crystal & symmetry & method & pressure coefficient of the band gap dE_g/dP [meV/GPa] & calculated ∂E$_{g}$/∂(ln V) [eV] & calculated dE_g^dir/d ln V [eV] & inverse volume compressibility [GPa] \\
\hline
ordered Ga$_{1.5}$Al$_{0.5}$O$_{3}$ & R$\bar{3}$ & r²SCAN & 47.0 & -11.3 & -11.6 & 240 \\